{"formula": "orthorhombic SnBi₃Sb₄", "sg": "Amm2", "xc": "r2SCAN+rVV10", "ΔHf [eV/atom]": 0.01}
{"formula": "monoclinic RbBeInCl₄", "sg": "P2₁/m", "xc": "r2SCAN+rVV10", "E above hull [meV/atom]": 8, "cohesive energy Ec [eV/atom]": 3.52, "mass per unit volume [g cm⁻³]": 3.10}